Simulation summary

r2SCAN meta-GGA gives RbNa6Hg4 in P-6m2 a real part ε_1 of the complex permittivity for 633 nm light of -11 and an imaginary part of the dielectric constant at a wavelength of 633 nm of 6.4. r2SCAN meta-GGA gives Hf3As in C2/c, No. 15 a real part ε_1 of the complex permittivity for 633 nm light of 1.9 and an imaginary part of the dielectric constant at a wavelength of 633 nm of 20. r2SCAN meta-GGA gives Sc2PdGe in Fm-3m, No. 225 a real part ε_1 of the complex permittivity for 633 nm light of 2.1 and an imaginary part of the dielectric constant at a wavelength of 633 nm of 9.7. r2SCAN meta-GGA gives TaNbMo2B4 in Amm2 a real part ε_1 of the complex permittivity for 633 nm light of 0.21 and an imaginary part of the dielectric constant at a wavelength of 633 nm of 18. r2SCAN meta-GGA predicts that MgRh2Ga2 in P4/mbm, No. 127 has a real part ε_1 of the complex permittivity for 633 nm light of -3.5 and an imaginary part of the dielectric constant at a wavelength of 633 nm of 15. r2SCAN meta-GGA gives Zr2FeRu in P4/mmm a real part ε_1 of the complex permittivity for 633 nm light of 6.1 and an imaginary part of the dielectric constant at a wavelength of 633 nm of 23. r2SCAN meta-GGA predicts that CaLa2Ir in R-3m, No. 166 has a real part ε_1 of the complex permittivity for 633 nm light of -4.8 and an imaginary part of the dielectric constant at a wavelength of 633 nm of 6.8. r2SCAN meta-GGA predicts that Sc2Fe3Cu in P63/mmc, No. 194 has a real part ε_1 of the complex permittivity for 633 nm light of -2.7 and an imaginary part of the dielectric constant at a wavelength of 633 nm of 19. r2SCAN meta-GGA gives MgRuGa5 in P4/mmm a real part ε_1 of the complex permittivity for 633 nm light of -2.4 and an imaginary part of the dielectric constant at a wavelength of 633 nm of 31. r2SCAN meta-GGA predicts that Ca2PdGa6 in P-3m1, No. 164 has a real part ε_1 of the complex permittivity for 633 nm light of -14 and an imaginary part of the dielectric constant at a wavelength of 633 nm of 19. r2SCAN meta-GGA gives WFeRh2 in I4/mmm, No. 139 a real part ε_1 of the complex permittivity for 633 nm light of 9.4 and an imaginary part of the dielectric constant at a wavelength of 633 nm of 40. r2SCAN meta-GGA gives zirconium diantimonide in Pnnm, No. 58 a real part ε_1 of the complex permittivity for 633 nm light of 9.2 and an imaginary part of the dielectric constant at a wavelength of 633 nm of 24. r2SCAN meta-GGA gives BaPd2Au in R-3m a real part ε_1 of the complex permittivity for 633 nm light of 1.9 and an imaginary part of the dielectric constant at a wavelength of 633 nm of 20. r2SCAN meta-GGA predicts that Y4CS3 in Cmmm, No. 65 has a real part ε_1 of the complex permittivity for 633 nm light of 0.86 and an imaginary part of the dielectric constant at a wavelength of 633 nm of 2.9. r2SCAN meta-GGA predicts that LaY2ZrN4 in P2/m has a real part ε_1 of the complex permittivity for 633 nm light of 3.8 and an imaginary part of the dielectric constant at a wavelength of 633 nm of 0.90. r2SCAN meta-GGA predicts that rock-salt germanium monosulfide has a real part ε_1 of the complex permittivity for 633 nm light of 18 and an imaginary part of the dielectric constant at a wavelength of 633 nm of 40. r2SCAN meta-GGA predicts that Pd8TeSe2 in C2/m has a real part ε_1 of the complex permittivity for 633 nm light of -3.2 and an imaginary part of the dielectric constant at a wavelength of 633 nm of 17. r2SCAN meta-GGA gives C40 niobium digermanide a real part ε_1 of the complex permittivity for 633 nm light of 19 and an imaginary part of the dielectric constant at a wavelength of 633 nm of 36. r2SCAN meta-GGA predicts that YPd4In2Ga in R-3m has a real part ε_1 of the complex permittivity for 633 nm light of -4.8 and an imaginary part of the dielectric constant at a wavelength of 633 nm of 8.7. r2SCAN meta-GGA predicts that TiIr6Zn5 in Immm, No. 71 has a real part ε_1 of the complex permittivity for 633 nm light of 4.2 and an imaginary part of the dielectric constant at a wavelength of 633 nm of 18. r2SCAN meta-GGA predicts that FeIr3 in Pm-3m, No. 221 has a real part ε_1 of the complex permittivity for 633 nm light of -23 and an imaginary part of the dielectric constant at a wavelength of 633 nm of 46. r2SCAN meta-GGA gives SrCaCuAu in Amm2, No. 38 a real part ε_1 of the complex permittivity for 633 nm light of -3.0 and an imaginary part of the dielectric constant at a wavelength of 633 nm of 11. r2SCAN meta-GGA predicts that ScRhGa in P-62m, No. 189 has a real part ε_1 of the complex permittivity for 633 nm light of 2.0 and an imaginary part of the dielectric constant at a wavelength of 633 nm of 12. r2SCAN meta-GGA predicts that Pd5CuAu4 in P4/mmm, No. 123 has a real part ε_1 of the complex permittivity for 633 nm light of -7.7 and an imaginary part of the dielectric constant at a wavelength of 633 nm of 16.